{"compound": "RhZrSbSe5", "space_group": "No. 12", "method": "r2SCAN+rVV10", "volume of the unit cell (64 atoms) [Å³]": 1546}
{"compound": "Pb5Ge3O8", "space_group": "No. 107", "method": "SevenNet-0 (machine-learned potential)", "volume of the unit cell [Å³]": 603.9, "number of formula units Z": 2}
{"compound": "La2MnRh2", "space_group": "No. 71", "method": "PET-OMat-S (machine-learned potential)", "volume of the unit cell (Z = 2) [Å³]": 222.0, "volume per atom [Å³]": 22.20}
{"compound": "tungsten(IV) oxide", "space_group": "No. 205", "method": "PBEsol", "volume of the unit cell (12 atoms) [Å³]": 121.5}
{"compound": "CuCoF3", "space_group": "No. 11", "method": "r2SCAN+U", "volume of the unit cell [Å³]": 123.3, "number of atoms in the cell": 10}
{"compound": "TiNF", "space_group": "P4/nmm", "method": "r2SCAN+rVV10", "volume of the unit cell [Å³]": 68.34, "number of atoms in the cell": 6}
{"compound": "Na2NiPbO4", "space_group": "No. 10", "method": "HSE06", "volume of the unit cell [Å³]": 95.07, "number of formula units Z": 1}
{"compound": "aluminium diboride", "space_group": "No. 191", "method": "r2SCAN-L", "volume of the unit cell [Å³]": 25.21, "number of atoms in the cell": 3}
{"compound": "Ba2MgF6", "space_group": "No. 139", "method": "PET-MAD-S 1.6 (machine-learned potential)", "volume of the unit cell (18 atoms) [Å³]": 265.3, "volume per atom [Å³]": 14.74}
{"compound": "SrCo2Zn9", "space_group": "No. 141", "method": "r2SCAN", "volume of the unit cell [Å³]": 739.2, "number of atoms in the cell": 48}
{"compound": "BaCaAs", "space_group": "No. 139", "method": "LDA", "volume of the unit cell [Å³]": 351.7, "number of atoms in the cell": 12}
{"compound": "chalcopyrite copper aluminium ditelluride", "method": "r2SCAN", "volume of the unit cell [Å³]": 440.8, "number of atoms in the cell": 16}